Calculated properties

monoclinic AuAsTe (No. 12), (001) slab, film 13.1 angstroms in thickness
functional: GGA-PBEsol
density of states N(E) averaged over approximately EF ± 0.2 eV: 0.361 states/eV per atom